Q: What does r2SCAN meta-GGA give for vacancy-assisted diffusion of substitutional niobium on zirconium sites in monoclinic ZrO2 (q = -3)?
A: The migration barrier (along [0 0 1]) is 3.13 eV, the top of the highest hop in which the guest moves is 3.13 eV, the upper bound on the migration barrier (within the (1 0 0) plane) is 3.25 eV and the upper bound on the migration barrier (in all three dimensions) is 4.07 eV.

Q: What does r2SCAN meta-GGA give for molybdenum diffusing interstitially in tetragonal SrTiO3 (q = +6) (remark: In r2SCAN a form with the displaced host atom further from the guest, or the host further rearranged, lies up to 0.1 eV below the lowest compact form; this method missed its lab check)?
A: The migration barrier (in all three dimensions) is 3.28 eV.

Task: estimate the r²SCAN on a learned potential's paths result for sodium diffusion via vacancies in weberite (Na2MgAlF7) (ion charge: 1, path: the easiest).
Answer: migration barrier 0.38 eV

Q: What does r2SCAN meta-GGA give for sulfur diffusing interstitially in wurtzite BeO (q = -2)?
A: The migration barrier (in all three dimensions) is 3.67 eV.

Q: What does r2SCAN meta-GGA give for ruthenium diffusing interstitially in rutile TiO2 (q = +2) (remark: The test that the top is a first-order saddle didn't settle)?
A: The migration barrier (along [0 0 1]) is 3.00 eV and the upper bound on the migration barrier (in all three dimensions) is 3.19 eV.

Task: estimate the r2SCAN meta-GGA result for antimony diffusing interstitially in wurtzite ZnO (q = +3) (remark: In r2SCAN a form with the displaced host atom further from the guest, or the host further rearranged, lies up to 0.3 eV below the lowest compact form).
Answer: migration barrier (within the (0 0 1) plane) 0.95 eV and upper bound on the migration barrier (in all three dimensions) 1.10 eV

Task: estimate the HSE06 hybrid DFT result for B migration by the interstitial mechanism in ZnS (F-43m) (zinc-blende, charge -1).
Answer: migration barrier (in all three dimensions) 0.68 eV

Task: estimate the HSE06 hybrid DFT result for copper diffusing interstitially in ordered ferroelectric HfZrO4 (q = +1).
Answer: migration barrier (along [1 0 0]) 1.13 eV

Task: estimate the r2SCAN meta-GGA result for Ga migration by the vacancy mechanism in In2O3 (bixbyite, on In's site, paired with a vacancy of In, charge -3) (remark: this method missed its lab check).
Answer: migration barrier (in all three dimensions) 1.87 eV

Task: estimate the r2SCAN meta-GGA result for cobalt diffusing interstitially in β-Ga2O3 (q = +1, unpaired electrons: 2) (remark: this method missed its lab check).
Answer: migration barrier (along [0 1 0]) 0.15 eV

Q: What does r2SCAN meta-GGA give for nickel diffusing interstitially in bixbyite Y2O3 (q = 0) (remark: this method missed its lab check)?
A: The migration barrier (in all three dimensions) is 1.58 eV.

Q: What does r2SCAN meta-GGA give for chlorine diffusing interstitially in zincblende ZnSe (q = -1)?
A: The migration barrier (in all three dimensions) is 0.90 eV.